Calculated properties

CdSnSi₂O₇ [C2, monoclinic] by MACE-MPA-0 (machine-learned potential) → volume of the unit cell 272.0 Å³, number of formula units Z 2, volume per atom 12.37 Å³
IrPt₇Si₈ [Pm, monoclinic] by DFT-PBE → volume of the unit cell (16 atoms) 243.5 Å³, volume per atom 15.22 Å³
AgCu [P63/mmc] by optB88-vdW → volume of the unit cell 68.07 Å³, number of atoms in the cell 4
TaIrCuIn [F4̄3m, cubic] by optPBE-vdW → volume of the unit cell 262.8 Å³, number of formula units Z 4
lanthanum dimolybdate (La₂Mo₂O₉) [P1, triclinic] by DFT-r2SCAN → volume of the unit cell (26 atoms) 371.3 Å³
LuAg2 [I4/mmm] by DFT-PBEsol → volume of the unit cell (6 atoms) 117.2 Å³
CoPdNi [P3m1] by DFT-PBEsol → volume of the unit cell (3 atoms) 36.08 Å³
Sc₆RhPd₂ [Immm, orthorhombic] by DFT-r2SCAN → volume of the unit cell 724.0 Å³, number of atoms in the cell 36
SrCu₂O₂ [I4₁/amd, tetragonal] by optB86b-vdW → volume of the unit cell 292.6 Å³, number of atoms in the cell 20
Er₃O₄Cl [Cmcm, orthorhombic] by DFT-r2SCAN → volume of the unit cell 521.3 Å³, number of atoms in the cell 32, volume per atom 16.29 Å³
Hf₅NbC₃ [P31m, trigonal] by DFT-HSE06 → volume of the unit cell 144.8 Å³, number of atoms in the cell 9, volume per atom 16.09 Å³
Fe₂Ga₂Ge₃ [C2/m, monoclinic] by DFT-r2SCAN → volume of the unit cell 2499 Å³, number of formula units Z 20, volume per atom 17.85 Å³